[PBEsol] tetragonal BaPd2Sn2 (P4/nmm, tetragonal): density = 8.22 g/cm³, states at Fermi level = 0.58 per eV per atom